Calculated properties

## β-Mg$_{24}$Y$_{5}$
r²SCAN results
unit cell volume (58 atoms): 1426 Å³

## V10Ru (C2/m)
r²SCAN results
conventional cell volume: 290.3 Å³
number of formula units Z: 2

## CoNiAs2 (P-3m1)
r²SCAN results
unit cell volume: 55.03 Å³
number of atoms in the cell: 4

## Fe$_{3}$Ru$_{3}$S$_{8}$ (R-3m, rhombohedral)
GGA-PBE results
conventional cell volume (hexagonal axes): 678.4 Å³
number of formula units Z: 3
volume per atom: 16.15 Å³

## MgGe$_{2}$I$_{6}$ (C2/m, monoclinic)
rev-vdW-DF2 results
unit cell volume: 637.4 Å³
number of formula units Z: 2

## Mg2Y2Cu2As3P (Cm)
HSE results
volume of the unit cell: 405.1 Å³
number of atoms in the cell: 20

## Ca2La3Ge3 (P63/mcm)
GGA-PBEsol results
unit cell volume: 450.7 Å³
number of atoms in the cell: 16

## In$_{4}$Au$_{3}$Eu$_{2}$ (P-62m, hexagonal)
r²SCAN results
unit-cell volume (36 atoms): 880.2 Å³
volume per atom: 24.45 Å³